First-principles data

Formula & Space group & Functional & Crystal density [g cm⁻³] & Signed distance to the hull of all other phases (positive above) [meV per atom] & Density of states at the Fermi level [per eV per atom] \\
\hline
SrW5Ge3 & P-1 & DFT-r2SCAN & 11.63 & 73 & 0.38 \\